Calculated properties

Formula  Space group  Method  Extinction coefficient k of the film at 248 nm  Film RI at 248 nm
KNaGdTaO5  #129  r²SCAN with the gap of HSE06, with independent particles  0.00  2.05
MgRu2O8  #1  r²SCAN with the gap of HSE06, with independent particles  0.75  1.99